{"formula": "trigonal Ba₂Al₃GaO₈", "sg": "P3, trigonal", "xc": "PBEsol+D3", "remark": "doubtful: it includes the strain energy of another functional's geometry", "ΔHf [eV/atom]": -2.84}
{"formula": "monoclinic cobalt diphosphide", "sg": "P2₁/c, monoclinic", "case": "at 300 kelvin", "xc": "r2SCAN", "phononic part of the thermal conductivity [W/m·K]": 57, "monoisotopic lattice thermal conductivity [W/m·K]": 57, "κ_lat (grain size 100 nm) [W/m·K]": 29, "lattice thermal diffusivity [mm²/s]": 22, "CV per unit volume [MJ/(m³ K)]": 2.60, "anharmonic linewidth/frequency (heat-capacity-weighted, %)": 0.17}
{"formula": "Sr3PdZn", "sg": "P21/m", "xc": "r2SCAN", "main component Vzz of the EFG tensor at Pd [×10²¹ V/m²]": 4.91, "quadrupole asymmetry parameter for palladium": 0.88, "modulus of the palladium nuclear quadrupole coupling e²Qq/h [MHz]": 78.3, "max. NQR freq. (Pd) [MHz]": 21.1, "main component Vzz of the EFG tensor at Zn [×10²¹ V/m²]": -4.08, "quadrupole asymmetry parameter for zinc": 0.04}
{"formula": "LaYInSn", "sg": "Amm2", "xc": "r2SCAN", "N(EF) [per eV per atom]": 0.62}